DFT results

r2SCAN+U predicts that monoclinic AgNiF₄ [P2₁/c] has a shear modulus of 30.0 GPa, a Young's modulus of 81.5 GPa, a Poisson ratio of 0.36, a density of 5.35 g/cm³, a hydrostatic bulk modulus of 92.1 GPa and a universal anisotropy index of 2.9.

PET-OMAD-S (machine-learned potential) predicts that tetragonal Ta₂Si (ditantalum silicide) [I4/mcm] ((110) in-plane biaxial strain of +2.4%) has a lowest optical phonon at the zone centre (negative if imaginary) of 81.15 cm⁻¹.

r2SCAN meta-GGA gives CeMg2Rh3 [P-3m1] a resistivity times mean free path along worst axis of 19.0 ×10⁻¹⁶ Ω m².

r2SCAN shifted to the HSE06 gap predicts that NpPu4O10 [I4/m] has a calculated onset above band gap of 0.06 eV, an onset of direct absorption at 10 per μm of 2.40 eV, a direct absorption at 589 nm of 0.00 per μm and an efficiency of an ideal solar cell 0.5 μm thick by direct absorption of 15.6 %.

DFT (PBEsol) gives cubic Mg₂Sc₆O [Fm3̄m] a lowest optical phonon at the zone centre (negative if imaginary) of 60.63 cm⁻¹.

HSE06 with spin–orbit coupling gives hole transport in tetragonal Al₂BiAs [I4̄2d] a Seebeck coefficient at 600 K (doping 1e+18 per cm³) of 542 μV/K, a Seebeck coefficient at 600 K (doping 1e+19 per cm³) of 348 μV/K, a Seebeck coefficient at 600 K (doping 1e+20 per cm³) of 177 μV/K and a Seebeck coefficient at 600 K (doping 1e+21 per cm³) of 62 μV/K.

r2SCAN meta-GGA predicts that a (1 0 0)-oriented surface of orthorhombic SrB₄S₇ [Pmn2₁] (terminated by BS₂ over S, from the bulk band edges) has a surface ionization energy of 6.22 eV.

r2SCAN+U shifted to the HSE06 gap gives orthorhombic CaCoSnO₄ [Imma] an onset of direct absorption at 1 per μm of 4.23 eV, a calculated onset above band gap of 1.08 eV, an onset of direct absorption at 10 per μm of 5.14 eV, a direct absorption at 589 nm of 0.00 per μm and an efficiency of an ideal solar cell 0.5 μm thick by direct absorption of 0.3 %.

r2SCAN with spin–orbit coupling gives hole transport in 1T-platinum(IV) sulfide [P3̄m1] (remark: The undoped crystal's own electrons and holes change the coefficient by 10 μV/K or more up to 10¹⁸ per cm³ at 600 K and up to 10¹⁹ at 900 K, and the second set's often at heavier doping and lower temperature too. Those values, of which some even have their sign reversed, hang on the gap, and on giving electrons and holes the same relaxation time. r2SCAN usually makes a gap too narrow. HSE06 gives these bands a gap of 1.29 eV) a Seebeck coefficient at 900 K (doping 1e+18 per cm³) of -54 μV/K, a Seebeck coefficient at 900 K (doping 1e+19 per cm³) of 451 μV/K, a Seebeck coefficient at 900 K (doping 1e+20 per cm³) of 367 μV/K and a Seebeck coefficient at 900 K (doping 1e+21 per cm³) of 180 μV/K.

r2SCAN+rVV10 gives the 119Sn Mössbauer spectrum of BaSrSn2Sb [Imm2] a mean isomer shift against CaSnO3 or SnO2 of 2.15 mm/s.

r2SCAN+rVV10 predicts that TlCdBr2Cl [P4/mmm] has a field gradient Vzz (Tl) of -1.90 ×10²¹ V/m², a field gradient's asymmetry (Tl) of 0.00, a field gradient Vzz (Cd) of -2.89 ×10²¹ V/m², a field gradient's asymmetry (Cd) of 0.00, a field gradient Vzz (Br) of 21.6 ×10²¹ V/m² and a field gradient's asymmetry (Br) of 0.08.

PBEsol+DMFT at 600 K with J = 0.68 eV and a fixed double counting, paramagnetic gives ScMn6GaGe5 [P-6m2] (j: 0.68, double counting: fixed, bands: pbesol, kelvin: 600) a paramagnet's gap by DMFT of 0.0 eV, a paramagnet's largest lasting local moment along one axis by DMFT of 1.69 μB and a largest instantaneous local moment along one axis by DMFT of 2.48 μB.